Computed values

Calculations on the (10-10) surface plane of Sc2Se (P6_3/mmc, no. 194) (9.2 Å slab) with DFT (r2SCAN) yield a density of states within about 0.2 eV of the Fermi energy of 0.858 states/eV per atom.

Calculations on the (101) surface of CrCo5Ga4 (P4/mmm) (8.3 Å film) with optB86b-vdW yield a density of states within about 0.2 eV of the Fermi energy of 0.842 states/eV per atom, a spin polarization P close to the Fermi level of 18.01 % and a maximum local spin moment of 1.377 μB.

Calculations on Pd3Zn (I4/mmm) with HSE12s yield a density of states within about 0.2 eV of the Fermi energy of 0.350 states/eV per atom and an average Fermi velocity of 4.250 10⁵ m/s.

Calculations on LaPdSn2 (Cmcm, no. 63) with hybrid DFT (HSE06) yield a density of states within about 0.2 eV of the Fermi energy of 0.367 states/eV per atom.

Calculations on Ag4Al (C2/m) (on the lattice of Ag4In) with DFT (r2SCAN) yield a density of states within about 0.2 eV of the Fermi energy of 0.286 states/eV per atom, a Drude ħω_p (rms average over x, y and z) of 8.046 eV and a product of resistivity and electron mean free path, averaged over directions of 9.914 10⁻¹⁶ Ω m².

Calculations on Ta6O (C2/m, no. 12) ((001) biaxial strain, ε = -2.4%) with DFT (r2SCAN) yield a density of states within about 0.2 eV of the Fermi energy of 0.478 states/eV per atom, an elastic strain energy of 20.87 meV atom⁻¹ and a half-trace of the in-plane stress tensor (compression negative) of -9.020 GPa.

Calculations on Nb3Si2 (P4/mbm, no. 127) ((110) biaxial strain, ε = -3%) with DFT (PBEsol) yield a density of states within about 0.2 eV of the Fermi energy of 0.711 states/eV per atom, an elastic strain energy of 37.25 meV atom⁻¹ and a half-trace of the in-plane stress tensor (compression negative) of -12.70 GPa.

Calculations on VCu3 (Fm-3m, no. 225) with DFT (LDA) yield a density of states within about 0.2 eV of the Fermi energy of 0.554 states/eV per atom and an average Fermi velocity of 2.738 10⁵ m/s.